Computed values

As1 Sb1 Sn1 Sr2 (#11), evaluated at temperature T = 600 K / r²SCAN+rVV10 / lattice thermal conductivity (κ_l) along [100] 0.68 W/m·K / κ_lat (b axis) 1.3 W/m·K / κ_L,c 0.84 W/m·K
Br1 Cr2 I1 S2 (#25), evaluated at temperature T = 600 K / r²SCAN+rVV10 / phononic part of the thermal conductivity 3.6 W/m·K / lattice thermal conductivity κ_pure of isotopically pure material 3.6 W/m·K / phonon thermal conductivity κ_ph in grains of size 100 nm 2.8 W/m·K / lattice thermal diffusivity (D_lat) 2.1 mm²/s / constant-volume heat capacity 1.69 MJ/(m³ K) / C_v-weighted anharmonic phonon linewidth as % of frequency 2.3
As3 Cu2 P1 Si2 (#5), evaluated at temperature T = 300 K / r2SCAN meta-GGA (remark: metallic, and in good metals electrons carry most of the heat; the lattice part leaves out scattering by electrons, so may be too high) / phononic part of the thermal conductivity 10 W/m·K / lattice thermal conductivity κ_pure of isotopically pure material 10 W/m·K / phonon thermal conductivity κ_ph in grains of size 100 nm 5.1 W/m·K / lattice thermal diffusivity (D_lat) 5.3 mm²/s / constant-volume heat capacity 1.89 MJ/(m³ K) / C_v-weighted anharmonic phonon linewidth as % of frequency 0.96
CuCoAlO4 (P4122), at 600 K / r²SCAN+U / lattice thermal conductivity (κ_l) along [100] 12 W/m·K / κ_lat (b axis) 12 W/m·K / κ_L,c 13 W/m·K
BiGaTe (Pm), at 600 K / r²SCAN+rVV10 / phononic part of the thermal conductivity 1.2 W/m·K / lattice thermal conductivity κ_pure of isotopically pure material 1.2 W/m·K / phonon thermal conductivity κ_ph in grains of size 100 nm 0.92 W/m·K / lattice thermal diffusivity (D_lat) 1.0 mm²/s / constant-volume heat capacity 1.18 MJ/(m³ K) / C_v-weighted anharmonic phonon linewidth as % of frequency 2.4
Hf1 O5 Y2 (#63), evaluated at temperature T = 600 K / r2SCAN meta-GGA / phononic part of the thermal conductivity 4.9 W/m·K / lattice thermal conductivity κ_pure of isotopically pure material 4.9 W/m·K / phonon thermal conductivity κ_ph in grains of size 100 nm 3.6 W/m·K / lattice thermal diffusivity (D_lat) 2.0 mm²/s / constant-volume heat capacity 2.50 MJ/(m³ K) / C_v-weighted anharmonic phonon linewidth as % of frequency 3.9
Mg1 O5 Zn4 (#156), evaluated at temperature T = 300 K / r2SCAN meta-GGA / phononic part of the thermal conductivity 30 W/m·K / lattice thermal conductivity κ_pure of isotopically pure material 33 W/m·K / phonon thermal conductivity κ_ph in grains of size 100 nm 16 W/m·K / lattice thermal diffusivity (D_lat) 11 mm²/s / constant-volume heat capacity 2.76 MJ/(m³ K) / C_v-weighted anharmonic phonon linewidth as % of frequency 0.83
Ag2 Ca1 O4 (#88), evaluated at temperature T = 300 K / r2SCAN meta-GGA / phononic part of the thermal conductivity 11 W/m·K / lattice thermal conductivity κ_pure of isotopically pure material 11 W/m·K / phonon thermal conductivity κ_ph in grains of size 100 nm 6.8 W/m·K / lattice thermal diffusivity (D_lat) 4.4 mm²/s / constant-volume heat capacity 2.59 MJ/(m³ K) / C_v-weighted anharmonic phonon linewidth as % of frequency 1.1